First-principles data

OFR2 run on Ga4Rh2IrLa2Mg (I212121, No. 24) (remark: doubtful: it includes the strain energy of another functional's geometry) finished: E_f = -0.69 eV atom⁻¹
MACE-MPA-0 (machine-learned potential) run on Co3PtSi2 (Pmc21, No. 26) finished: E_f = -0.46 eV atom⁻¹
DFT-r2SCAN run on ZnNi14Cr (P4/mmm, No. 123) finished: E_f = -0.01 eV atom⁻¹
r²SCAN+rVV10 run on ZrAg3Br8 (R-3m, No. 166) finished: E_f = -0.86 eV atom⁻¹
r²SCAN+D4 run on HgSbSe (R-3m, No. 166) finished: E_f = -0.03 eV atom⁻¹
BEEF-vdW run on TbVO4 (I41/amd) finished: E_f = -3.07 eV atom⁻¹
DFT-PBEsol run on Al6WTaTi4 (C2/m, No. 12) finished: E_f = -0.32 eV atom⁻¹
DFT-PBEsol run on NiPdNa2H6 (P-3m1, No. 164) finished: E_f = -0.22 eV atom⁻¹
DFT-r2SCAN run on Zn2Cu3 (Fdd2, No. 43) finished: E_f = -0.08 eV atom⁻¹
r²SCAN+rVV10 run on CuGeTe4 (C2/m) finished: E_f = 0.03 eV atom⁻¹
DFT-r2SCAN run on ZnMg4CaN4 (P-31m, No. 162) finished: E_f = -0.68 eV atom⁻¹
DFT-r2SCAN run on ZnAu6Ag2 (P42/mnm, No. 136) finished: E_f = -0.09 eV atom⁻¹
SevenNet-l3i5 (machine-learned potential) run on ordered Cd0.5Zn0.5S (Pmn21, No. 31) finished: E_f = -0.72 eV atom⁻¹
DFT-r2SCAN run on WGa (C2/m) finished: E_f = 0.03 eV atom⁻¹
r²SCAN+rVV10 run on I2Cl (C2, No. 5) finished: E_f = -0.15 eV atom⁻¹
DFT-r2SCAN run on SrPb2Ir3O11 (Pn-3) finished: E_f = -1.23 eV atom⁻¹
DFT-r2SCAN run on SnGa6Mg12 (R-3, No. 148) finished: E_f = -0.08 eV atom⁻¹
DFT-r2SCAN run on TiBeLa3S7 (P63, No. 173) finished: E_f = -2.08 eV atom⁻¹
rev-vdW-DF2 run on α-TiCl3, freestanding sheet, 1L finished: E_f = -1.73 eV atom⁻¹
r²SCAN+rVV10 run on AuZnBi (Cmcm) finished: E_f = -0.04 eV atom⁻¹
DFT-r2SCAN run on Ca3Li4Ge2N6 (C2/m, No. 12) finished: E_f = -0.80 eV atom⁻¹
DFT-r2SCAN run on ZrRh2Cu (I4/mmm) finished: E_f = -0.58 eV atom⁻¹
PET-OMat-S (machine-learned potential) run on Pd2Yb (Fd-3m, No. 227) finished: E_f = -0.85 eV atom⁻¹
WC run on PdPbS (Pca21) (remark: doubtful: it includes the strain energy of another functional's geometry) finished: E_f = -0.43 eV atom⁻¹